r2SCAN predicts that Cs2LiAlF6 (P-3m1, No. 164) (at the lattice parameters of Cs2LiRhF6) has a theoretical minimum vertical band gap of 7.880 eV. HSE06 predicts that chalcostibite copper antimony disulphide (Pnma, No. 62) has a theoretical direct band gap of 1.60 eV and a theoretical Eg (with SOC) of 1.57 eV. As measured, it has a smallest direct gap of 1.6 eV (300 K, optical absorption) and a band gap of 1.5 eV (direct, p-type).